| compound | symmetry | method | result |
|---|---|---|---|
| triclinic Ag1 Al2 Cu1 Te4 | P1, no. 1 | PET-MAD-S 1.6 (machine-learned potential) | unit cell volume (16 atoms) 467.7 Å³; volume per atom 29.23 Å³ |
| cubic Cs1 Pa1 S3 | Pm$\bar{3}$m, no. 221 | r2SCAN+rVV10 | unit cell volume (Z = 1) 146.1 Å³; volume per atom 29.21 Å³ |
| rhombohedral Mg3 Ni4 O24 Sc1 Ti8 | R$\bar{3}$, no. 148 | r2SCAN meta-GGA | cell volume V (hexagonal axes, Z = 6) 2458 Å³ |
| trigonal Al1 As3 B1 Ga1 | P3m1, no. 156 | r2SCAN meta-GGA | volume of the unit cell (6 atoms) 118.8 Å³ |
| tetragonal Al2 B1 P3 | I$\bar{4}$m2, no. 119 | DFT-LDA | volume of the unit cell 203.3 Å³; number of formula units Z 2 |
| hexagonal Ag2 Ti1 | P6/mmm, no. 191 | EAM (force field) | volume of the unit cell (Z = 1) 53.31 Å³; volume per atom 17.77 Å³ |
| orthorhombic Ga1 Se1 Te1 Tl1 | Ama2, no. 40 | MACE-MPA-0 (machine-learned potential) | volume of the conventional unit cell 979.6 Å³; number of formula units Z 8; volume per atom 30.61 Å³ |
| orthorhombic Ag1 Ba1 Lu1 S2 Te1 | Cmcm, no. 63 | PET-MAD-S 1.6+D3(BJ) (machine-learned potential) | unit cell volume (Z = 4) 648.8 Å³; volume per atom 27.03 Å³ |
| In4NP2As | Pm | GAM | unit-cell volume (8 atoms) 196.9 Å³ |
| tetragonal Ga1 Hf2 Sb3 | P$\bar{4}$m2, no. 115 | r2SCAN+rVV10 | unit-cell volume (6 atoms) 131.1 Å³ |
| cubic In1 S27 Zn26 | F$\bar{4}$3m, no. 216 | r2SCANh | cell volume (216 atoms) 4309 Å³ |
| tetragonal As2 Co1 U1 | P4/nmm, no. 129 | DFT (PBEsol) | volume of the conventional unit cell 134.9 Å³; number of formula units Z 2 |
| TaS3 | P21/m | rev-vdW-DF2 | unit cell volume 144.5 Å³; number of atoms in the cell 8; volume per atom 18.06 Å³ |
| cubic Rb$_2$KScF$_6$ | - | r2SCAN meta-GGA | conventional cell volume 734.4 Å³; number of atoms in the cell 40 |
| tetragonal Bi1 Pd2 Sc5 | I4/mcm, no. 140 | r2SCAN meta-GGA | unit cell volume 689.3 Å³; number of atoms in the cell 32 |
| hexagonal Ca1 Cl3 Cs1 | P6$_3$/mmc, no. 194 | DFT (PBE) | volume of the unit cell 348.7 Å³; number of atoms in the cell 10 |